trigonal TaMoCo4 (space group P-3m1, trigonal) was studied in r2SCAN, where its states at Fermi level with spin-orbit coupling equals 1.03 per eV per atom.

Pd2Au3 (space group P4/mmm) was studied in r2SCAN, where its states at Fermi level with spin-orbit coupling equals 0.40 per eV per atom.